{"formula": "monoclinic titanium(II) chloride", "sg": "C2/m", "xc": "r²SCAN+D3(BJ)", "unit cell volume (Z = 4) [Å³]": 234.9}